Simulation summary

r2SCAN predicts that LaMgAl [P63mc] has an E_above_hull of 48 meV per atom, a cohesion energy of 3.38 eV per atom, a N(EF) of 0.19 per eV per atom, a Sommerfeld parameter γ from the bare DOS at EF of 1.35 mJ/(mol K²) and a ρ_calc of 3.87 g/cc.
r2SCAN gives RhGeO4 [No. 65] an E_above_hull of 69 meV per atom, a cohesion energy of 4.76 eV per atom, a N(EF) of 0.13 per eV per atom, a Sommerfeld parameter γ from the bare DOS at EF of 1.80 mJ/(mol K²) and a ρ_calc of 6.67 g/cc.
r2SCAN predicts that Pd2InBi [No. 57] has an E_above_hull of 51 meV per atom, a cohesion energy of 3.62 eV per atom, a N(EF) of 0.39 per eV per atom, a Sommerfeld parameter γ from the bare DOS at EF of 3.68 mJ/(mol K²), a ρ_calc of 10.46 g/cc and a formation enthalpy with spin-orbit coupling of -0.364 eV per atom.
r2SCAN gives Pd7Sn3 [No. 12] an E_above_hull of 33 meV per atom, a cohesion energy of 4.33 eV per atom, a N(EF) of 0.45 per eV per atom, a Sommerfeld parameter γ from the bare DOS at EF of 10.5 mJ/(mol K²), a ρ_calc of 11.07 g/cc and a formation enthalpy with spin-orbit coupling of -0.477 eV per atom.
r2SCAN predicts that Mg2PtAl6 [P-3m1] has an E_above_hull of 99 meV per atom, a cohesion energy of 3.67 eV per atom, a N(EF) of 0.32 per eV per atom, a Sommerfeld parameter γ from the bare DOS at EF of 6.84 mJ/(mol K²), a ρ_calc of 4.22 g/cc and a formation enthalpy with spin-orbit coupling of -0.259 eV per atom.
r2SCAN gives Ca2Y2Pt3 [R-3m] an E_above_hull of 50 meV per atom, a cohesion energy of 5.28 eV per atom, a N(EF) of 0.65 per eV per atom, a Sommerfeld parameter γ from the bare DOS at EF of 10.78 mJ/(mol K²), a ρ_calc of 8.45 g/cc and a formation enthalpy with spin-orbit coupling of -1.042 eV per atom.
r2SCAN predicts that ZrTiRh6 [No. 194] has an E_above_hull of 48 meV per atom, a cohesion energy of 6.03 eV per atom, a N(EF) of 0.98 per eV per atom, a Sommerfeld parameter γ from the bare DOS at EF of 18.56 mJ/(mol K²) and a ρ_calc of 10.76 g/cc.
r2SCAN gives Ni6SiAs [No. 123] an E_above_hull of 35 meV per atom, a cohesion energy of 4.71 eV per atom, a N(EF) of 0.47 per eV per atom, a Sommerfeld parameter γ from the bare DOS at EF of 8.88 mJ/(mol K²) and a ρ_calc of 8.76 g/cc.
r2SCAN gives Ba3Zn3Ga2 [Cmcm] an E_above_hull of 41 meV per atom, a cohesion energy of 2.35 eV per atom, a N(EF) of 0.63 per eV per atom, a Sommerfeld parameter γ from the bare DOS at EF of 11.84 mJ/(mol K²) and a ρ_calc of 5.34 g/cc.
r2SCAN predicts that ZrCu3 [No. 225] has an E_above_hull of 88 meV per atom, a cohesion energy of 4.43 eV per atom, a N(EF) of 0.68 per eV per atom, a Sommerfeld parameter γ from the bare DOS at EF of 6.40 mJ/(mol K²) and a ρ_calc of 8.24 g/cc.
r2SCAN predicts that Ag2Zn6Ga3 [P-1] has an E_above_hull of 73 meV per atom, a cohesion energy of 2.05 eV per atom, a N(EF) of 0.24 per eV per atom, a Sommerfeld parameter γ from the bare DOS at EF of 6.4 mJ/(mol K²) and a ρ_calc of 7.80 g/cc.
r2SCAN gives AgSn [P21/m] an E_above_hull of 115 meV per atom, a cohesion energy of 2.95 eV per atom, a N(EF) of 0.36 per eV per atom, a Sommerfeld parameter γ from the bare DOS at EF of 1.70 mJ/(mol K²), a ρ_calc of 8.56 g/cc and a formation enthalpy with spin-orbit coupling of 0.118 eV per atom.
r2SCAN gives BaAg6Au6 [Immm] an E_above_hull of 28 meV per atom, a cohesion energy of 3.28 eV per atom, a N(EF) of 0.25 per eV per atom, a Sommerfeld parameter γ from the bare DOS at EF of 7.8 mJ/(mol K²), a ρ_calc of 12.69 g/cc and a formation enthalpy with spin-orbit coupling of -0.226 eV per atom.
r²SCAN+rVV10 predicts that Rb6VP4 [No. 186] has an E_above_hull of 8 meV per atom, a cohesion energy of 2.68 eV per atom, a N(EF) of 0.92 per eV per atom, a Sommerfeld parameter γ from the bare DOS at EF of 23.8 mJ/(mol K²) and a ρ_calc of 3.02 g/cc.
r2SCAN gives Ni5Pt7 [No. 47] an E_above_hull of 78 meV per atom, a cohesion energy of 5.30 eV per atom, a N(EF) of 1.00 per eV per atom, a Sommerfeld parameter γ from the bare DOS at EF of 28.3 mJ/(mol K²), a ρ_calc of 16.76 g/cc and a formation enthalpy with spin-orbit coupling of -0.042 eV per atom.
r2SCAN predicts that Sr2MgPd4Sn3 [No. 115] has an E_above_hull of 17 meV per atom, a cohesion energy of 3.89 eV per atom, a N(EF) of 0.52 per eV per atom, a Sommerfeld parameter γ from the bare DOS at EF of 12.1 mJ/(mol K²), a ρ_calc of 7.09 g/cc and a formation enthalpy with spin-orbit coupling of -0.739 eV per atom.